First-principles data

La₂RhPdAu (space group P2₁/m, no. 11) by DFT (r2SCAN) -> (ρλ)_max (worst transport axis) 28.1 ×10⁻¹⁶ Ω m²
C6H6O5S (space group P21/c) by r2SCAN + SOC -> spin-orbit-induced spin splitting in the valence band 0.00 meV, linear spin-splitting coefficient for holes 0.00 eV Å, spin splitting of the conduction band 0.00 meV, linear spin-splitting coefficient of the conduction band 0.00 eV Å
Sn₂O₃ (space group C2/m, no. 12), -1% (001) biaxial strain by r2SCAN+D3(BJ) -> E_strain 1.281 meV/atom, half-trace of the in-plane stress tensor (compression negative) -1.322 GPa
LaMgAg (space group P-62m), (11-21) surface, ending in Mg over Ag and, on the other side, ending in 2 Ag over 2 La by DFT (r2SCAN) -> average surface energy 0.86 J m⁻², tensile surface stress averaged over both faces and all in-plane directions 0.4 N/m
graftonite-type Fe₃(PO₄)₂ by hybrid DFT (HSE06) -> calculated lowest direct bandgap 3.82 eV
Ba₂Fe₂As₂N (space group C2/m, no. 12) by DFT (r2SCAN) -> barium 5p occupation number per atom 6.0, DOS-weighted average of E − E_VBM over occupied Ba 5p states -13.27 eV, iron 3d occupation number per atom 6.5, DOS-weighted average of E − E_VBM over occupied Fe 3d states -2.99 eV, arsenic 4s occupation number per atom 1.8, DOS-weighted average of E − E_VBM over occupied As 4s states -10.50 eV
MnTiSe₃ (space group P2₁/m, no. 11) by r2SCAN+rVV10 -> elastic tensor component C44 14.2 GPa, elastic tensor component C55 12.5 GPa, elastic tensor component C66 27.5 GPa, elastic tensor component C15 1.6 GPa, elastic tensor component C25 -2.3 GPa, elastic tensor component C35 1.4 GPa
ZrAuGa (space group P6₃/mmc, no. 194) by SCAN+rVV10 -> E_form -0.82 eV/atom